DFT results

r²SCAN+rVV10 gives UPdSb2 (space group P4/nmm) a unit cell volume (8 atoms) of 185.9 Å³. LDA gives Zr48CoSi15 (space group P1) a cell volume of 1244 Å³ and a number of atoms in the cell of 64. LAK predicts that Mg7Be8Al2Si15P32 (space group P-4) has a unit cell volume of 1213 Å³, a number of atoms in the cell of 64 and a volume per atom of 18.96 Å³. r²SCAN predicts that Eu2VO4 (space group I4/mmm) has a unit-cell volume (Z = 2) of 179.8 Å³. PBEsol gives fcc copper a unit cell volume (4 atoms) of 45.37 Å³. LDA predicts that PdBr4 (space group I41md) has a conventional cell volume (20 atoms) of 487.3 Å³. PBEsol gives InGa2BAs4 (space group R3m) a cell volume V (hexagonal axes) of 519.9 Å³ and a number of atoms in the cell of 24. PBEsol gives IrCu2 (space group C2/m) a volume of the unit cell of 148.8 Å³ and a number of formula units Z of 4. r²SCAN gives Y6Pd7 (space group R-3) a unit cell volume (hexagonal axes, Z = 3) of 846.3 Å³. PBE+D3(BJ) predicts that InS (space group P63/mmc) has a cell volume of 210.3 Å³ and a number of atoms in the cell of 8. MACE-MPA-0 (machine-learned potential) predicts that RuRh (space group R-3m) has a unit cell volume (hexagonal axes) of 84.40 Å³ and a number of atoms in the cell of 6. r²SCAN predicts that CsCdCl2Br (space group P4/mmm) has a unit cell volume of 153.8 Å³, a number of atoms in the cell of 5 and a volume per atom of 30.76 Å³. PBE gives Li2Pt (space group P6/mmm) a volume of the conventional unit cell (Z = 1) of 41.27 Å³. PBE gives Ba2TiRuO6 (space group C2/m) a cell volume V (Z = 2) of 271.2 Å³. r²SCAN predicts that Rb2LiPuF6 (space group Fm-3m) has a volume of the unit cell (40 atoms) of 657.2 Å³. r²SCAN gives strontium aluminate (space group I-4) a cell volume V (14 atoms) of 204.4 Å³ and a volume per atom of 14.60 Å³. PET-OMAD-S (machine-learned potential) predicts that HfPdAgIn (space group F-43m) has a unit cell volume (Z = 4) of 284.9 Å³. r²SCAN predicts that Ba2RhO4 (space group I4/mmm) has a unit cell volume (14 atoms) of 213.6 Å³ and a volume per atom of 15.26 Å³. PBE gives InLi3O2 (space group R-3m) a unit cell volume (hexagonal axes, 18 atoms) of 283.0 Å³. r²SCAN predicts that Rb3Cu4F12 (space group I4mm) has a volume of the unit cell (Z = 2) of 521.4 Å³. r²SCAN gives Sc3Ru2Co (space group P4/mmm) a unit cell volume of 95.03 Å³, a number of formula units Z of 1 and a volume per atom of 15.84 Å³. r²SCAN predicts that Tl2PdF4 (space group I4/mmm) has a volume of the unit cell (Z = 2) of 252.6 Å³. PBEsol gives Ni4MgSi (space group P-6m2) a conventional cell volume of 67.68 Å³ and a number of atoms in the cell of 6. PBEsol predicts that WC-type TaC (space group P-6m2) has a unit-cell volume (2 atoms) of 22.62 Å³. OFR2 gives TaV5 (space group P-3m1) a unit-cell volume (Z = 1) of 83.61 Å³. HISS predicts that TaMo2B2 (space group P4/mbm) has a volume of the unit cell of 115.5 Å³ and a number of atoms in the cell of 10. PBE gives Hf2VCN2 (space group Immm) (remark: doubtful) a unit cell volume of 133.1 Å³, a number of atoms in the cell of 12 and a volume per atom of 11.09 Å³. PBEsol gives CoGe2 (space group Cmce) a volume of the unit cell (Z = 8) of 336.1 Å³. PET-OMAD-S (machine-learned potential) gives TaAl (space group P-6m2) a volume of the conventional unit cell of 33.48 Å³ and a number of formula units Z of 1. r²SCAN gives KLi2NbS4 (space group I-42m) a volume of the unit cell (Z = 2) of 381.1 Å³. r²SCAN predicts that LaNiSn2 (space group Cmcm) has a volume of the conventional unit cell of 377.1 Å³ and a number of formula units Z of 4. PET-MAD-S 1.6 (machine-learned potential) gives germanium(II) oxide (space group Fm-3m) a unit cell volume (8 atoms) of 107.2 Å³.